{"formula": "D022 HfGa₃", "xc": "r2SCAN", "high-energy cut-off of the phonon spectrum [meV]": 29}
{"formula": "tetragonal Ti-Pt compound TiPt₈", "sg": "I4/mmm", "xc": "r2SCAN", "high-energy cut-off of the phonon spectrum [meV]": 29}
{"formula": "Ti₂InC MAX phase", "xc": "r2SCAN", "high-energy cut-off of the phonon spectrum [meV]": 81}
{"formula": "zinc-blende ZnTe", "case": "positive charge carriers (holes)", "xc": "PBEsol on HSE06 bands with spin–orbit coupling", "high-energy cut-off of the phonon spectrum [meV]": 26}
{"formula": "hexagonal Ca-Ni-Al compound CaNiAl₉", "sg": "P6₃/mmc", "xc": "r2SCAN", "high-energy cut-off of the phonon spectrum [meV]": 45}
{"formula": "monoclinic iridium telluride IrTe₂", "sg": "C2/m", "xc": "r2SCAN", "high-energy cut-off of the phonon spectrum [meV]": 26}
{"formula": "hexagonal magnesium niobium boride MgNb₂B₆", "sg": "P6/mmm", "xc": "r2SCAN", "high-energy cut-off of the phonon spectrum [meV]": 110}
{"formula": "tetragonal nickel rhodium phosphide NiRhP", "sg": "P4/nmm", "xc": "r2SCAN", "high-energy cut-off of the phonon spectrum [meV]": 60}
{"formula": "cubic Ti-W compound TiW₇", "sg": "Im-3m", "xc": "r2SCAN", "high-energy cut-off of the phonon spectrum [meV]": 40}
{"formula": "Bi2AsTe", "sg": "R-3m", "xc": "PBEsol with spin–orbit coupling", "high-energy cut-off of the phonon spectrum [meV]": 17}
{"formula": "cubic Cu-Ag compound Cu₇Ag", "sg": "Fm-3m", "xc": "r2SCAN", "high-energy cut-off of the phonon spectrum [meV]": 33}
{"formula": "cubic magnesium rhodium arsenide Mg₄Rh₇As₆", "sg": "Im-3m", "xc": "r2SCAN", "high-energy cut-off of the phonon spectrum [meV]": 35}